Within DFT-r2SCAN, ZrPt$_{2}$Al$_{4}$ in Pnma, no. 62 is found to have an imaginary part of the dielectric constant due to interband transitions at 0.5 eV of 66, an imaginary part of the dielectric constant due to interband transitions at 0.75 eV of 38, an imaginary part of the dielectric constant due to interband transitions at 1 eV of 22, an imaginary part of the dielectric constant due to interband transitions at 1.25 eV of 18, an imaginary part of the dielectric constant due to interband transitions at 1.5 eV of 19 and an imaginary part of the dielectric constant due to interband transitions at 2 eV of 19.